{"compound": "Ca₄Si₃O₉(OH)₂", "space_group": "Ama2, no. 40", "method": "r2SCAN, of the electrons alone, at long wavelengths", "refractive index n": 1.659, "birefringence δ": 0.004, "lab value": "Ca4Si3O9(OH)2 (foshagite, P-1): refractive index = 1.598 (at 589 nm, greatest principal value)"}
{"compound": "AlTh₂SiN₅", "space_group": "Ima2, no. 46", "method": "r2SCAN, of the electrons alone, at long wavelengths", "refractive index n": 2.690, "birefringence δ": 0.014}